Task: estimate the DFT-r2SCAN result for AcInO3 (P63cm, #185).
Answer: formation energy from the elements -2.71 eV/atom

Task: estimate the PET-OMat-S (machine-learned potential) result for PbSe5Sn4 (I4/m, #87).
Answer: formation energy from the elements -0.46 eV/atom

Task: estimate the r2SCAN+U result for Cr3O4 (chromium(II,III) oxide) (I41/amd, #141).
Answer: formation energy from the elements -2.18 eV/atom
In the lab, Cr3O4 (phase not stated) shows a formation enthalpy of -1417.5 kJ/mol (298 K).

Task: estimate the DFT-r2SCAN result for GaGeZn4 (Pmmm, #47).
Answer: formation energy from the elements 0.16 eV/atom

Task: estimate the DFT-r2SCAN result for Ag2AuF6Ga (C2/m, #12).
Answer: formation energy from the elements -1.79 eV/atom

Q: What does DFT (LDA) give for HfS6SnZr (Cm, #8)?
A: The formation energy from the elements is -1.26 eV/atom.

Q: What does rev-vdW-DF2 give for H4Pb (I-43m, #217)?
A: The formation energy from the elements is 0.52 eV/atom.

Q: What does DFT-r2SCAN give for Al4NbNi15 (P4/mmm, #123)?
A: The formation energy from the elements is -0.40 eV/atom.

Task: estimate the DFT-PBEsol result for V2CTe (P63/mmc).
Answer: formation energy from the elements -0.34 eV/atom

Task: estimate the DFT-r2SCAN result for CdGa4Sb4S (R3m).
Answer: formation energy from the elements -0.34 eV/atom

Task: estimate the HSE06+D3 result for zinc aluminate spinel.
Answer: formation energy from the elements -2.82 eV/atom
When it is measured, the formation enthalpy is -493.6 kcal/mol (gahnite, 298 K).

Q: What does DFT-r2SCAN give for Ir2RhZn3Zr3 (P-62m, #189)?
A: The formation energy from the elements is -0.72 eV/atom.

Task: estimate the DFT-r2SCAN result for AsErOZn (P4/nmm, #129).
Answer: formation energy from the elements -2.06 eV/atom

Task: estimate the DFT-r2SCAN result for FeK2O12Pu3 (C2/m, #12).
Answer: formation energy from the elements -2.34 eV/atom

Q: What does DFT-r2SCAN give for NaSi2W (Cmcm, #63)?
A: The formation energy from the elements is 0.08 eV/atom.

Q: What does DFT-r2SCAN give for MgNi4Zr (F-43m, #216)?
A: The formation energy from the elements is -0.38 eV/atom.